DFT results

crystal  space group  method  B_0 [GPa]  experimental value
monoclinic AsSeS  C2/m  r2SCAN+D4  27  -
cubic potassium trichlorostannate  Pm-3m  r2SCAN+rVV10  26  -
half-Heusler MgPdSb  F-43m  DFT-r2SCAN  91  -
hexagonal LaMg2ZnP3  P6_3/mmc  DFT-r2SCAN  68  -
IrSi3P2  P1  DFT-r2SCAN  142  -
hexagonal ScHf2Zn6  P6/mmm  DFT-r2SCAN  110  -
monoclinic Sr2Rh2Cu3  C2/m  DFT-r2SCAN  75  -
tetragonal FeNi2Rh  P4/mmm  DFT-r2SCAN  218  -
orthorhombic rubidium hydroxide  Cmc2_1  DFT-r2SCAN  26  -
hexagonal Ni3Ge2  P-6m2  DFT-r2SCAN  175  -
hexagonal TbCo4Ga  P6/mmm  DFT-r2SCAN  133  -
trigonal MnHfSb2  P-3m1  HSE12  65  -
tetragonal CaZnO2  P4/mmm  DFT-PBEsol  119  -
orthorhombic Li2Ge2S5  Pmm2  r2SCAN+rVV10  36  -
SiTeS4  P2/m  rev-vdW-DF2  35  -
hexagonal Sc3Cu4Ge2  P-62m  DFT-r2SCAN  114  -
tetragonal La4Au2O  I4/mmm  MACE-MPA-0 (machine-learned potential)  71  -
Pd3AgSb  P21/m  DFT-r2SCAN  134  -
Rb7NbAs4  Pmn21  r2SCAN+rVV10  17  -
tetragonal Y2InGe2  P4/mbm  DFT-r2SCAN  74  -
orthorhombic SrAgGe  Imm2  DFT-r2SCAN  53  -
tetragonal Mg5Au4Zn  P4/mmm  DFT-r2SCAN  84  -
perovskite cesium cadmium fluoride  -  DFT-r2SCAN  65  bulk modulus = 63.31 GPa (perovskite (cubic), 298 K, adiabatic, ultrasonic pulse)
monoclinic SrHfSiO5  C2/c  DFT-r2SCAN  124  -
monoclinic ZnTiNb2O8  C2/c  DFT-r2SCAN  180  -
orthorhombic Zr8AlIn3  Imm2  DFT-PBEsol  109  -
tetragonal SrVNO2  P4mm  PET-OMAD-S (machine-learned potential)  102  -
orthorhombic Ba4AsBr5  Immm  r2SCAN+rVV10  25  -
tetragonal CuAu4Al3  I4/mmm  DFT-r2SCAN  146  -
monoclinic Ba3CaMg5Bi6  Cm  DFT-r2SCAN  34  -
orthorhombic Cu4O(PO4)2  Pnma  DFT-r2SCAN  109  -
Ag2Sc2SSe3  C2  PET-OMat-S (machine-learned potential)  49  -